Calculated properties

| compound | symmetry | system | method | remark | result |
|---|---|---|---|---|---|
| VRe | P2$_{1}$/m | - | SOGGA | - | density of states within about 0.2 eV of the Fermi level 0.574 states/eV per atom; mean Fermi velocity 5.368 10⁵ m/s; energy relative to the Imma structure 54.19 meV/atom |
| La$_{3}$InTe$_{2}$ | Immm | - | r2SCAN+rVV10 | metallic, and in good metals electrons carry most of the heat | bulk over shear modulus 1.98; longitudinal sound speed 3.76 km/s; transverse sound speed 2.07 km/s; mean sound speed 2.30 km/s; Debye temperature 211 K; minimum lattice thermal conductivity 0.42 W/(m K) |
| CS$_{2}$ | P4$_{2}$/mnm | - | LDA | - | mean electron mass 0.97 electron masses |
| BaBiAlS$_{4}$ | P2$_{1}$/m | electrons in the conduction band | HSE06 with spin–orbit coupling | - | highest power factor over relaxation time (300 K) 14 ×10¹⁰ W/(m K² s); highest power factor over relaxation time (600 K) 16 ×10¹⁰ W/(m K² s) |
| Mg$_{3}$VNi$_{2}$ | Fd-3m | - | r2SCAN | - | calculated band gap 0.00 eV |
| YVW$_{2}$O$_{8}$ | P2/c | - | r2SCAN+U | - | shear modulus 65.7 GPa; Young's modulus 175 GPa; Poisson ratio 0.33; density 7.40 g/cm³; hydrostatic bulk modulus 174 GPa; universal anisotropy index 1.0 |
| NaBa$_{3}$TaO$_{6}$ | R-3c | Na on the Ba site (NaBa), in the growth that favours it most | r2SCAN with HSE06 band edges | - | formation energy with Fermi level at valence band top (charge +1) 0.90 eV; formation energy with Fermi level at valence band top (charge -1) 2.33 eV |
| Cu4As6N12O | I-43m | at 6 GPa | PBEsol+DMFT | - | largest lasting moment of a d shell in the paramagnet 0.907 μB; largest instantaneous moment of a d shell 0.967 μB |
| Y$_{5}$As$_{4}$Te | C2/m | - | r2SCAN+rVV10 | - | nearest neighbours (Y–As) 2.84 Å; nearest neighbours (Y–Te) 3.06 Å |
| CaMnBeP2 | P21/m | - | HSE06 | - | calculated band gap 1.14 eV |
| Nb4Fe2Ge | Cmmm | j: 0.5, double counting: fixed, bands: r2scan, kelvin: 600 | r2SCAN+DMFT at 600 K with J = 0.5 eV and a fixed double counting | - | magnetic ions' share of the states at the poorer edge of the gap by DMFT, taken as 0 if there is no gap or a wide band sets it 0.00 % |
| anatase TiO$_{2}$ | I4$_{1}$/amd | Mg atom occupying a Ti lattice site (MgTi) | HSE06 | the host may rearrange around Mg_Ti(+2); shallow levels aren't counted | highest stable charge 2 e |